DFT results

With r2SCAN+rVV10 with HSE06 band edges, we obtain for the rhombohedral RbLuO₂(10-14)/monoclinic MgGeO₃(11-1) heterojunction a band offset VBM(RbLuO₂) − VBM(MgGeO₃) of 0.25 eV and a band offset CBM(RbLuO₂) − CBM(MgGeO₃) of 0.83 eV.

With r2SCAN+rVV10 with HSE06 band edges, we obtain for the α-Li₃N(11-20)/orthorhombic Zn₂SnO₄(001) [spinel (100)] heterojunction a band offset VBM(Li₃N) − VBM(Zn₂SnO₄) of 2.13 eV and a band offset CBM(Li₃N) − CBM(Zn₂SnO₄) of 1.33 eV.